DFT results

Crystal	Space group	System	Theory	Electronic specific heat coefficient C_el/T [mJ/(mol K²)]
Pt5TiGe3	Amm2	on the lattice of Pt5NiGe3	PBEsol+DMFT	16.344
RuIr5	Cmmm	biaxial ε_∥ = +1%, (001) plane	PBEsol+DMFT	13.212
Nb2Al3	C2/m	(100) surface plane, 3.5 Å slab	PBEsol+DMFT	8.590
HfTiCSb	P6_3mc	-	PBEsol+DMFT	5.620
Ti6CoSe2	P-62m	(10-10) surface plane, 5.9 Å slab	PBEsol+DMFT	46.305
TiNb2Mn3	P4/mmm	-	PBEsol+DMFT	20.346
CaCo2BP	I4mm	(100) surface, 5.4 Å film	PBEsol+DMFT	11.815
Ba2Pd3P3	Immm	-	PBEsol+DMFT	7.456
NbIr3Si2	P4/mmm	-	PBEsol+DMFT	8.250
WCo5	P-62m	-	PBEsol+DMFT	37.476
CuAg2N	C2/m	-	PBEsol+DMFT	1.712
TiTaAlC	P6_3mc	-	PBEsol+DMFT	2.820
TiTa2W3	Amm2	-	PBEsol+DMFT	14.850
TaW2MoN4	Amm2	-	PBEsol+DMFT	9.752
Ba3CrN3	P6_3/m	(0001) surface plane, 8.1 Å slab	PBEsol+DMFT	11.795
Ti4Zn	Fmmm	-	PBEsol+DMFT	19.615
NbCo6Ti5	Cmmm	-	PBEsol+DMFT	68.81
MoPtSi	Cmmm	-	PBEsol+DMFT	4.326
Ba2CuO3	Immm	under uniaxial strain of +2.4% in the [010] direction, other dimensions fixed	PBEsol+DMFT	1.938
CoNi2	-	thin (001)-oriented layer, thickness ~10 Å, Si replacing the outermost Ni atoms	PBEsol+DMFT	48.93
GdNi4Ge	Cmmm	-	PBEsol+DMFT	12.708
Mg2ZrTi	-	(110) film, about 8 Å thick, with Zn for the outermost Mg	PBEsol+DMFT	7.860
Ti2NbSi2	P4/mbm	-	PBEsol+DMFT	6.275
Ca6NiSb2	P-62m	(10-10) surface plane, 14.2 Å slab	PBEsol+DMFT	9.045